Computed values

indium gallium antimonide InGaSb₂ in Cm, No. 8 by DFT (PBE) -> cell volume V 210.3 Å³, number of formula units Z 2
Ge₂Sb₂Se₅ in Cm, No. 8 by PET-OMAD-S (machine-learned potential) -> conventional cell volume (Z = 2) 453.1 Å³